DFT results

DFT (r2SCAN) gives Ca3AlP3 (Cmce) an rms displacement of P along the a axis at 298 K of 0.093 Å, a root-mean-square displacement of phosphorus atoms along b at 298 K of 0.104 Å and an rms displacement of P along c at 298 K of 0.093 Å. DFT (r2SCAN) predicts that Ag2Nb3TeS6 (Amm2) has a Nb–S nearest-neighbor distance of 2.46 Å, an Ag–S nearest-neighbor distance of 2.56 Å and a Te–S nearest-neighbor distance of 2.62 Å. DFT (r2SCAN) predicts that WMoB (Fmmm) has a calculated energy band gap of 0.00 eV. DFT (r2SCAN) gives Ca3(AsO4)2 (C2/m) a VB1–VB2 splitting of 0.03 eV. DFT (r2SCAN) predicts that SrFeAuP (P4/nmm) has a Fe–P nearest-neighbor distance of 2.32 Å, a shortest Au–Au distance of 2.75 Å and a Sr–P nearest-neighbor distance of 3.16 Å. DFT (PBEsol) predicts that a (110) slab of Au4Ag4Sn (I4/mmm) (t_film = 6.3 Å) has a surface energy of 1.19 J/m². DFT (r2SCAN) gives the ErAs/AlN(0001) interface a specific interfacial energy of 1.67 J/m². DFT (PBEsol) gives a (010) slab of Ag3Cu4 (Cm) (t_film = 5.5 Å) a calculated energy band gap of 0.00 eV.